Within HSE06 + spin-orbit coupling, wurtz-stannite Cu₂CdSiSe₄ is found to have an intrinsic conductivity normalised by the relaxation time τ at 900 K of 0.00034 ×10¹⁸ per Ω m s.

Within r2SCAN + spin-orbit coupling, AgCuInGaTe₄ (space group I4̄, #82) (remark: The undoped crystal's own electrons and holes change the coefficient by 10 μV/K or more up to 10¹⁸ per cm³ at 600 K and up to 10¹⁹ at 900 K, and the second set's often at heavier doping and lower temperature too. Those values, of which some even have their sign reversed, hang on the gap, and on giving electrons and holes the same relaxation time. r2SCAN usually makes a gap too narrow. HSE06 gives these bands a gap of 0.90 eV) is found to have an intrinsic conductivity normalised by the relaxation time τ at 300 K of 0.00021 ×10¹⁸ per Ω m s, an intrinsic conductivity normalised by the relaxation time τ at 600 K of 0.039 ×10¹⁸ per Ω m s and an intrinsic conductivity normalised by the relaxation time τ at 900 K of 0.27 ×10¹⁸ per Ω m s.

Within HSE06 + spin-orbit coupling, Ag2SnTeSe2 (space group Cmc21) is found to have an a-axis electrical conductivity per relaxation time σ/τ of the undoped material at 600 K of 0.0058 ×10¹⁸ per Ω m s, an a-axis electrical conductivity per relaxation time σ/τ of the undoped material at 900 K of 0.081 ×10¹⁸ per Ω m s, an intrinsic b-axis conductivity per unit relaxation time (σ_b/τ) at T = 600 K of 0.0068 ×10¹⁸ per Ω m s, an intrinsic b-axis conductivity per unit relaxation time (σ_b/τ) at T = 900 K of 0.094 ×10¹⁸ per Ω m s, a c-axis electrical conductivity per relaxation time σ/τ of the undoped material at 600 K of 0.0080 ×10¹⁸ per Ω m s and a c-axis electrical conductivity per relaxation time σ/τ of the undoped material at 900 K of 0.11 ×10¹⁸ per Ω m s.

Al₃BC (space group P6₃/mmc, #194) was studied in r2SCAN + spin-orbit coupling (remark: The undoped crystal's own electrons and holes change the coefficient by 10 μV/K or more up to 10¹⁸ per cm³ at 600 K and up to 10¹⁹ at 900 K, and the second set's often at heavier doping and lower temperature too. Those values hang on the gap, and on giving electrons and holes the same relaxation time. r2SCAN usually makes a gap too narrow. HSE06 gives these bands a gap of 0.99 eV), where its a-axis electrical conductivity per relaxation time σ/τ of the undoped material at 600 K equals 0.015 ×10¹⁸ per Ω m s, its a-axis electrical conductivity per relaxation time σ/τ of the undoped material at 900 K equals 0.26 ×10¹⁸ per Ω m s, its c-axis electrical conductivity per relaxation time σ/τ of the undoped material at 600 K equals 0.0049 ×10¹⁸ per Ω m s and its c-axis electrical conductivity per relaxation time σ/τ of the undoped material at 900 K equals 0.086 ×10¹⁸ per Ω m s.